Simulation summary

## BaPbAl4O8 (Imm2)
r2SCAN shifted to the HSE06 gap results
n (E ∥ a, λ = 589 nm): 1.82
refractive index along the b axis at 589 nm: 1.82
n (E ∥ c, λ = 589 nm): 1.83

## monoclinic Sr3CrSn2O9 (C2/m)
r2SCAN+U shifted to the HSE06 gap results
index of refraction at 31° to the a-axis for a wavelength of 589 nm: 1.99
n at 589 nm along the indicatrix axis 32° from the crystallographic c axis: 2.13
refractive index along the b axis at 589 nm: 2.16